According to r2SCAN+rVV10, ordered CdTe0.75Se0.25 (P-43m) has a maximum phonon wavenumber of 182 cm^-1, a zone-center wavenumber νLO of the highest longitudinal mode of 182 cm^-1, a mean vibrational frequency of 106 cm^-1, a TD derived from the average phonon frequency of 204 K, a widest phononic band gap of 0 cm^-1 and a vibrational energy at 0 K of 19.7 meV per atom.
According to r²SCAN, the Si (110)/PdBi2 interface has an interface energy per unit area of 0.60 J/m^2.
According to r²SCAN, intermetallic Pd7Bi2 (P4_2/mnm) has a N(EF) of 0.50 per eV per atom.
According to HSE06, ordered Sn0.8Ge0.2Te (I4) has a computed minimum direct band gap of 0.737 eV.
At the r2SCAN+rVV10 and r2SCAN level, SiSe (Cmc21) shows a piezoelectric stress coefficient e33 maximized over crystal orientation of 0.50 C/m², a maximum longitudinal piezoelectric strain coefficient of 4.4 pC/N, a highest piezoelectric d constant for shear deformation of 8.1 pC/N, a hydrostatic charge coefficient dh (absolute value) of 10.5 pC/N, a maximum longitudinal piezoelectric voltage coefficient g33* of 32.4 mV m/N and a highest electromechanical coupling constant K² (thickness mode) of 1.8 %.
According to PBEsol+DMFT, intermetallic CaMg2Ru (Cmcm) has a largest paramagnetic-state d-shell local moment at long times of 0.097 μ_B, a largest equal-time local magnetic moment of any d shell of 1.217 μ_B and a quasiparticle mass enhancement of 1.152.
According to r²SCAN, intermetallic Ca2MgAu4Al3 (P-4m2) has a size of the Mg NMR quadrupolar coupling CQ of 3.33 MHz and a max. NQR freq. (Mg) of 0.998 MHz.
According to PBEsol, intermetallic BaNi3 (R-3m) has a lowest q = 0 optical phonon frequency ν_opt (minus sign if imaginary) of 47.79 cm^-1.
According to r²SCAN, the neutral point defect V_O in lead zirconium oxide Pb2ZrO6 (Pbcn) has a total magnetic moment difference (cell with one vacancy minus perfect cell) of 0.00 μ_B.
At the HSE06 level, the (F_O + V_O) complex in bixbyite Sc2O3 shows a (0/-) level relative to the valence band maximum of 5.44 eV, a (0/-) level's depth below the conduction band minimum of 0.26 eV, a (-/3-) level relative to the valence band maximum of 5.66 eV and a (-/3-) level's depth below the conduction band minimum of 0.03 eV.
At the r2SCAN+rVV10 level, intermetallic CaMg3Bi3 (R-3) shows a volume-normalised absorption cross-section of a small spherical particle in water over 400–700 nm of 3.5 μm²/μm³ and a volume-normalised absorption cross-section of a small spherical particle in water over 700–1350 nm of 10 μm²/μm³.
At the r2SCAN+rVV10 level, CsKCdCl4 (P21/m) shows an avg. Bader charge (Cs) of 0.88 e, an avg. Bader charge (K) of 0.87 e, an avg. Bader charge (Cd) of 1.12 e and an avg. Bader charge (Cl) of -0.72 e.
According to HSE06, Ag2CaGeS4 (I222) has a lowest q = 0 optical phonon frequency ν_opt (minus sign if imaginary) of 38.35 cm^-1.
According to r²SCAN, intermetallic Ba2CaMg (Imm2) has a N(EF) of 0.77 per eV per atom.
At the HSE06 level, the strontium protactinium chloride SrPaCl6 (C2/m) shows a computed band gap Eg of 3.3 eV.
At the HSE06 + spin-orbit coupling level, negative charge carriers (e⁻) in half-Heusler BiPdY shows a maximum PF/τ at 300 K of 23 ×10¹⁰ W/(m K² s), a maximum PF/τ at 600 K of 56 ×10¹⁰ W/(m K² s) and a maximum PF/τ at 900 K of 93 ×10¹⁰ W/(m K² s).